DFT results

PET-OMat-S (machine-learned potential) predicts that Ni$_3$AuPb$_6$ [C2/m] has a conventional cell volume of 466.9 Å³, a number of atoms in the cell of 20 and a volume per atom of 23.35 Å³.
DFT-PBEsol gives Ca$_3$Au$_3$PSb$_2$ [P$\bar{6}$2m] a conventional cell volume of 198.3 Å³ and a number of atoms in the cell of 9.
DFT-r2SCAN predicts that Ag$_2$Au$_9$Sn [P4/mmm] has a unit cell volume of 215.4 Å³, a number of formula units Z of 1 and a volume per atom of 17.95 Å³.
DFT-PBEsol gives Pb$_2$HfGeN$_4$ [Cm] a conventional cell volume (Z = 2) of 257.5 Å³.
BLYP gives M'-LuTaO4 [P2/c] (remark: doubtful: it relaxed to a cell whose proportions differ from the given one's by over 8%) a volume of the conventional unit cell (Z = 2) of 157.4 Å³.
SevenNet-l3i5 (machine-learned potential) predicts that MnRu$_2$PdCo$_2$ [P4mm] (remark: not the ground state) has a unit cell volume of 74.78 Å³ and a number of formula units Z of 1.
DFT-PBEsol gives Ta2CO [P4/mmm] a unit cell volume of 43.60 Å³ and a number of formula units Z of 1.
DFT-r2SCAN predicts that La4IrAu [P21/m] has a unit cell volume (Z = 2) of 367.7 Å³ and a volume per atom of 30.64 Å³.